[HSE06] monoclinic ZnSnSbP in Cc, no. 9: calculated least direct gap = 0.78 eV
[r²SCAN+U] ZnMn(CO3)2 in R-3, at 300 K: cubic forces at classical thermal displacements percent of harmonic = 12, four phonon percent of heat carrying phonons scattering = 8, tunnelling percent of conductivity = 7
[r²SCAN + spin-orbit coupling] monoclinic CaSn₅Te₆ in C2/m, no. 12 (remark: The undoped crystal's own electrons and holes change the coefficient by 10 μV/K or more up to 10¹⁸ per cm³ at 600 K and up to 10¹⁹ at 900 K, and the second set's often at heavier doping and lower temperature too. Those values hang on the gap, and on giving electrons and holes the same relaxation time. r2SCAN usually makes a gap too narrow. HSE06 gives these bands a gap of 0.51 eV): undoped conductivity over relaxation time (third, 300 K) = 0.00034 ×10¹⁸ per Ω m s, undoped conductivity over relaxation time (third, 600 K) = 0.066 ×10¹⁸ per Ω m s, undoped conductivity over relaxation time (third, 900 K) = 0.66 ×10¹⁸ per Ω m s
[r²SCAN+U] Ag2CoGaF7 in Imma: Neel temperature = 14 K, mean field temperature = 42 K, Curie Weiss temperature = -43 K, magnon bandwidth = 7.3 meV, fastest magnon speed = 3.9 km/s, slowest magnon speed = 1.1 km/s
[r²SCAN+D3(BJ)-ATM] cubic Na₃LiCa₄Tl₄Sn₄ in P4̄3m, no. 215: energy of formation = -0.46 eV per atom
[r2SCAN] AgAu3Al2 in C2/m: mean interband ε2 from 800 to 2500 nm = 53
[r²SCAN + spin-orbit coupling] monoclinic Cu2SiS3 in Cc: undoped Seebeck coefficient with scattering by density of states (900 K) = -839 μV/K
[r²SCAN + spin-orbit coupling] orthorhombic Fe₂Pd₆Sb in Fmmm, no. 69: magnetic anisotropy constant = 0.50 MJ/m³, magnetic anisotropy energy = 0.21 meV per magnetic atom
[HISS+SOC] Sr2Cu2HfSe5 in C2/m: calculated band gap = 1.01 eV
[r2SCAN] orthorhombic Y₂Si₃ in Pnma, no. 62: density = 4.08 g/cm³, cohesive energy = 5.17 eV/atom, states at Fermi level = 0.29 per eV per atom
[r2SCAN] HoD3-type terbium trihydride (remark: has imaginary modes): most imaginary phonon frequency = -194 cm-1
[r²SCAN+rVV10] tetragonal In₂GeTe₄ in I4̄2m, no. 121 (remark: elastically unstable): density = 5.40 g/cm³